formula; symmetry; system; functional; result
ZnPt2O5; Pnma; temperature: 300; r2SCAN meta-GGA; "highest principal lattice thermal conductivity (LTC) at 300 K from an r2SCAN phonon BTE calculation 59.11 W/m-K; isotope-pure κph at T = 300 K, averaged over directions (BTE, r2SCAN) 26.78 W/m-K; Γ_4ph/Γ_total of heat-carrying phonons at 300 K (r2SCAN, BTE) 9.4 %; phonon mean free path at 50% cumulative lattice thermal conductivity at 300 K (BTE, r2SCAN) 81.9 nm; κ_lat along the a axis at 300 K from the phonon Boltzmann equation in r2SCAN 14.40 W/m-K; component of the lattice thermal conductivity tensor along b at 300 K (DFT-r2SCAN, BTE) 59.11 W/m-K"
BaLaCuSe3; Pnma; -; r2SCAN meta-GGA; highest principal lattice thermal conductivity (LTC) at 300 K from an r2SCAN phonon BTE calculation 1.78 W/m-K
ZnGa2GeN4; Pmn21; temperature: 300; r2SCAN meta-GGA; "highest principal lattice thermal conductivity (LTC) at 300 K from an r2SCAN phonon BTE calculation 96.86 W/m-K; isotope-pure κph at T = 300 K, averaged over directions (BTE, r2SCAN) 100.85 W/m-K; Γ_4ph/Γ_total of heat-carrying phonons at 300 K (r2SCAN, BTE) 3.4 %; phonon mean free path at 50% cumulative lattice thermal conductivity at 300 K (BTE, r2SCAN) 610.9 nm; κ_lat along the a axis at 300 K from the phonon Boltzmann equation in r2SCAN 90.59 W/m-K; component of the lattice thermal conductivity tensor along b at 300 K (DFT-r2SCAN, BTE) 90.29 W/m-K"
rocksaline MgMoN2; -; -; r2SCAN meta-GGA; highest principal lattice thermal conductivity (LTC) at 300 K from an r2SCAN phonon BTE calculation 67.24 W/m-K
Ca5Sn2As6; Pbam; -; r²SCAN+rVV10; highest principal lattice thermal conductivity (LTC) at 300 K from an r2SCAN phonon BTE calculation 2.08 W/m-K
Cu2MgIn2S5; Cm; -; r2SCAN meta-GGA; highest principal lattice thermal conductivity (LTC) at 300 K from an r2SCAN phonon BTE calculation 6.24 W/m-K
Sc2SeS2; Immm; -; r2SCAN meta-GGA; "highest principal lattice thermal conductivity (LTC) at 300 K from an r2SCAN phonon BTE calculation 12.58 W/m-K; lattice thermal conductivity enhancement on isotopic purification at 300 K (r2SCAN) 1.55 %"